DFT results

r2SCAN+rVV10 gives BaMg$_5$Bi$_4$ (space group P-3m1) a density of 5.93 g/cm³, an energy above competing phases of 7 meV/atom and a cohesive energy of 2.69 eV/atom.
GGA-PBEsol gives CoRuAg$_{14}$ (space group Cmmm) a density of 10.76 g/cm³, a mean distance to the nearest neighbour of 2.790 Å, a lattice constant a of 5.755 Å, a lattice constant b of 15.54 Å, a lattice constant c of 5.760 Å and a mean distance from the Ru site to its 12 nearest neighbours of 2.817 Å.